r²SCAN with HSE06 band edges predicts that a F$_{O}$ center in SrY$_{2}$O$_{4}$ (space group Pnma) (4c site at fractional coordinates (0.49, 0.25, 0.28), growth optimized for forming this defect) (remark: further charges may be stable) has a formation energy with Fermi level at valence band top (charge +1) of -3.69 eV. r²SCAN with HSE06 band edges gives interstitial C in 15R-SiC (space group R3m) (in the growth that favours it most) a formation energy with Fermi level at valence band top (charge +2) of 3.87 eV, a formation energy with Fermi level at valence band top (charge +1) of 4.82 eV, a formation energy with Fermi level at valence band top (charge 0) of 6.48 eV, a formation energy with Fermi level at valence band top (charge -1) of 9.22 eV and a formation energy with Fermi level at valence band top (charge -2) of 12.25 eV. r²SCAN with HSE06 band edges gives a Va$_{Se}$ center in Cu$_{2}$HfSe$_{3}$ (space group C2/m) (4i, frac. coords. 0.42 0 0.65, growth conditions minimizing the defect's E$_{form}$) a formation energy with Fermi level at valence band top (charge +2) of 1.55 eV, a formation energy with Fermi level at valence band top (charge +1) of 2.50 eV, a formation energy with Fermi level at valence band top (charge 0) of 2.58 eV and a formation energy with Fermi level at valence band top (charge -1) of 4.15 eV. r²SCAN with HSE06 band edges predicts that a Va$_{As}$ center in Zn$_{2}$As$_{2}$O$_{7}$ (space group C2/c) (8f site at (0.1, 0.0, 0.31), most favorable growth conditions for the defect) has a formation energy with Fermi level at valence band top (charge -4) of 18.30 eV and a formation energy with Fermi level at valence band top (charge -5) of 22.61 eV. r²SCAN with HSE06 band edges predicts that a Ta$_{Mo}$ center in BaMo$_{3}$O$_{10}$ (space group P2$_{1}$/c) (crystallographic site 4e at (0.33, 0.65, 0.63), synthesis conditions most favoring the defect) (remark: further charges may be stable) has a formation energy with Fermi level at valence band top (charge 0) of 2.21 eV and a formation energy with Fermi level at valence band top (charge -1) of 3.56 eV. r²SCAN+rVV10 with HSE06 band edges gives a Mg$_{Ga}$ center in ordered GaSb$_{0.75}$As$_{0.25}$ (space group I$\bar{4}$2m) (growth conditions giving the lowest defect formation energy) a formation energy with Fermi level at valence band top (charge 0) of 0.92 eV and a formation energy with Fermi level at valence band top (charge -1) of 0.94 eV. r²SCAN with HSE06 band edges gives a N$_{O}$ center in Mg$_{3}$V$_{2}$O$_{8}$ (space group R$\bar{3}$m) (18h site at (0.15, 0.85, 0.58), under the most favorable growth conditions for the defect) a formation energy with Fermi level at valence band top (charge +3) of -0.01 eV, a formation energy with Fermi level at valence band top (charge +2) of 0.87 eV, a formation energy with Fermi level at valence band top (charge +1) of 1.92 eV, a formation energy with Fermi level at valence band top (charge 0) of 3.39 eV and a formation energy with Fermi level at valence band top (charge -1) of 6.05 eV. r²SCAN+rVV10 with HSE06 band edges predicts that an As$_{Te}$ center in ZrGeTe$_{4}$ (space group Cmc2$_{1}$) (4a site at x = 0, y = 0.48, z = 0.47, growth conditions giving the lowest defect formation energy) has a formation energy with Fermi level at valence band top (charge 0) of 0.76 eV, a formation energy with Fermi level at valence band top (charge -1) of 0.79 eV and a formation energy with Fermi level at valence band top (charge -3) of 2.85 eV. r²SCAN with HSE06 band edges gives a Ru$_{Si}$ center in Si (growth conditions giving the lowest defect formation energy) (remark: further charges may be stable) a formation energy with Fermi level at valence band top (charge 0) of 2.64 eV, a formation energy with Fermi level at valence band top (charge -1) of 3.81 eV and a formation energy with Fermi level at valence band top (charge -2) of 5.37 eV. r²SCAN with HSE06 band edges gives a Si$_{B}$ center in γ-orthorhombic B (4g (0.33, 0.98, 0), in the defect's most favourable growth limit) (remark: further charges may be stable) a formation energy with Fermi level at valence band top (charge +1) of 0.16 eV and a formation energy with Fermi level at valence band top (charge 0) of 2.33 eV. r²SCAN with HSE06 band edges gives a vanadium-on-zirconium substitution in Na$_{2}$Cu$_{2}$ZrS$_{4}$ (space group C2/m) (growth conditions giving the lowest defect formation energy) a formation energy with Fermi level at valence band top (charge -1) of 1.46 eV. r²SCAN+rVV10 with HSE06 band edges gives a Va$_{Ba}$ center in BaLaAuSeS$_{2}$ (space group Cmcm) (growth conditions giving the lowest defect formation energy) a formation energy with Fermi level at valence band top (charge +2) of 2.34 eV, a formation energy with Fermi level at valence band top (charge -1) of 2.50 eV and a formation energy with Fermi level at valence band top (charge -2) of 2.89 eV.